DFT results

r²SCAN predicts that Pt₃In₂ in P6₃/mmc, No. 194 has a phonon contribution to the Helmholtz free energy (T = 50 K) of 21 meV atom⁻¹, a phonon contribution to the Helmholtz free energy (T = 100 K) of 15 meV atom⁻¹, a phonon contribution to the Helmholtz free energy (T = 200 K) of -12 meV atom⁻¹, a phonon contribution to the Helmholtz free energy (T = 298 K) of -50 meV atom⁻¹, a phonon contribution to the Helmholtz free energy (T = 600 K) of -210 meV atom⁻¹ and a phonon contribution to the Helmholtz free energy (T = 1000 K) of -483 meV atom⁻¹. r²SCAN gives dolomite-type MgSn(BO₃)₂ a phonon contribution to the Helmholtz free energy (T = 50 K) of 103 meV atom⁻¹, a phonon contribution to the Helmholtz free energy (T = 100 K) of 103 meV atom⁻¹, a phonon contribution to the Helmholtz free energy (T = 200 K) of 98 meV atom⁻¹, a phonon contribution to the Helmholtz free energy (T = 298 K) of 87 meV atom⁻¹, a phonon contribution to the Helmholtz free energy (T = 600 K) of 26 meV atom⁻¹ and a phonon contribution to the Helmholtz free energy (T = 1000 K) of -105 meV atom⁻¹. r²SCAN predicts that TbMgNi in Cmcm, No. 63 has a phonon contribution to the Helmholtz free energy (T = 50 K) of 25 meV atom⁻¹, a phonon contribution to the Helmholtz free energy (T = 100 K) of 20 meV atom⁻¹, a phonon contribution to the Helmholtz free energy (T = 200 K) of -3 meV atom⁻¹, a phonon contribution to the Helmholtz free energy (T = 298 K) of -38 meV atom⁻¹, a phonon contribution to the Helmholtz free energy (T = 600 K) of -186 meV atom⁻¹ and a phonon contribution to the Helmholtz free energy (T = 1000 K) of -444 meV atom⁻¹. r²SCAN predicts that Ba₂GeO₄ in P2₁/m, No. 11 has a phonon contribution to the Helmholtz free energy (T = 50 K) of 53 meV atom⁻¹, a phonon contribution to the Helmholtz free energy (T = 100 K) of 49 meV atom⁻¹, a phonon contribution to the Helmholtz free energy (T = 200 K) of 33 meV atom⁻¹, a phonon contribution to the Helmholtz free energy (T = 298 K) of 8 meV atom⁻¹, a phonon contribution to the Helmholtz free energy (T = 600 K) of -107 meV atom⁻¹ and a phonon contribution to the Helmholtz free energy (T = 1000 K) of -315 meV atom⁻¹.